Computed values

[PET-MAD-S 1.6+D3(BJ) (machine-learned potential)] ScAgTe₂ in P3̄m1: unit cell volume = 103.0 Å³, number of formula units Z = 1